| Crystal | Symmetry | Case | lab value | Functional | Surface electron affinity [eV] |
|---|---|---|---|---|---|
| AgV<sub>3</sub>O<sub>8</sub> | P2<sub>1</sub>/m, No. 11 | (001) face, outermost layer Ag, subsurface O, from the bulk band edges | - | HSE06 hybrid DFT | 5.1 |
| Cs3(HSeO4)(SeO4) | P21/m | (100) surface, ending in 2 Cs over 2 O, from the bulk band edges | - | r2SCAN meta-GGA | 1.4 |
| Bi<sub>3</sub>AsSe<sub>3</sub> | P2<sub>1</sub>/m, No. 11 | (100) face, outermost layer Se, subsurface Bi, from the bulk band edges | - | r2SCAN+rVV10 | 4.6 |
| B-Ta2O5 | C2/c | (001) surface, 10.7 Å film | Ta2O5 (phase not stated): surface electron affinity 3.2 eV | HSE06 hybrid DFT | 5.1 |